La4PtAg3 in P4/mmm by r²SCAN -> electrons per atom (filled shells, Ag 4d) 9.7, band centre from the Fermi level (filled shells, Ag 4d) -5.09 eV
monoclinic LaGaSn in #9 by r²SCAN -> electrons per atom (filled shells, Ga 4p) 2.1, band centre from the Fermi level (filled shells, Ga 4p) -3.14 eV, electrons per atom (filled shells, Sn 5s) 1.2, band centre from the Fermi level (filled shells, Sn 5s) -8.08 eV, electrons per atom (filled shells, Sn 5p) 2.7, band centre from the Fermi level (filled shells, Sn 5p) -2.93 eV
hexagonal La3MgAlSe7 in #173 by r2SCAN+rVV10 -> electrons per atom (filled shells, La 5d) 1.8, electrons per atom (filled shells, La 4f) 0.2, band centre from the valence band top (filled shells, La 4f) -1.32 eV, electrons per atom (filled shells, Al 3p) 1.7, electrons per atom (filled shells, Se 4p) 4.8, band centre from the valence band top (filled shells, Se 4p) -1.95 eV
triclinic Bi2FePd3O8 in #2 by r2SCAN+U -> electrons per atom (filled shells, Bi 6s) 1.8, band centre from the Fermi level (filled shells, Bi 6s) -9.03 eV, electrons per atom (filled shells, Bi 6p) 1.4, band centre from the Fermi level (filled shells, Bi 6p) -4.17 eV, electrons per atom (filled shells, Fe 3d) 5.7, band centre from the Fermi level (filled shells, Fe 3d) -6.35 eV
cubic AgCo5S8 in #216 by r²SCAN -> electrons per atom (filled shells, Ag 4d) 9.6, band centre from the Fermi level (filled shells, Ag 4d) -4.37 eV, electrons per atom (filled shells, Co 3d) 7.6, band centre from the Fermi level (filled shells, Co 3d) -1.93 eV, electrons per atom (filled shells, S 3p) 4.6, band centre from the Fermi level (filled shells, S 3p) -3.94 eV
Nb in P-1 by r²SCAN -> electrons per atom (filled shells, Nb 4d) 4.2, band centre from the Fermi level (filled shells, Nb 4d) -1.87 eV
cubic Ca6Si2ON in #225 by r²SCAN -> electrons per atom (filled shells, Si 3p) 4.2, band centre from the Fermi level (filled shells, Si 3p) -0.76 eV, electrons per atom (filled shells, O 2p) 5.4, band centre from the Fermi level (filled shells, O 2p) -3.94 eV, electrons per atom (filled shells, N 2p) 4.9, band centre from the Fermi level (filled shells, N 2p) -1.57 eV
monoclinic NbVCo2Si2 in #6 by r²SCAN -> electrons per atom (filled shells, Si 3p) 3.1, band centre from the valence band top (filled shells, Si 3p) -2.93 eV
trigonal WMoBe4 in #164 by r²SCAN -> electrons per atom (filled shells, W 5d) 4.8, band centre from the Fermi level (filled shells, W 5d) -2.55 eV, electrons per atom (filled shells, Mo 4d) 5.1, band centre from the Fermi level (filled shells, Mo 4d) -2.38 eV
Sc4Co2Sn5 in P2/m by r²SCAN -> electrons per atom (filled shells, Sc 3d) 2.0, band centre from the Fermi level (filled shells, Sc 3d) -1.96 eV, electrons per atom (filled shells, Co 3d) 7.9, band centre from the Fermi level (filled shells, Co 3d) -1.81 eV, electrons per atom (filled shells, Sn 5s) 1.5, band centre from the Fermi level (filled shells, Sn 5s) -7.64 eV
colusite Cu13Ge3MoS16 by r²SCAN -> electrons per atom (filled shells, Cu 3d) 9.7, band centre from the Fermi level (filled shells, Cu 3d) -2.29 eV, electrons per atom (filled shells, Ge 4s) 1.3, band centre from the Fermi level (filled shells, Ge 4s) -10.60 eV, electrons per atom (filled shells, Ge 4p) 2.2, electrons per atom (filled shells, Mo 4d) 5.3
orthorhombic Pb2Ga2S5 in #61 by r²SCAN -> electrons per atom (filled shells, S 3p) 4.6, band centre from the valence band top (filled shells, S 3p) -2.36 eV